Calculated properties

Calculations on BaAg2O2 in I41/amd with DFT (PBEsol) (remark: without LO-TO splitting) yield a highest Γ-point phonon frequency of 526 cm⁻¹.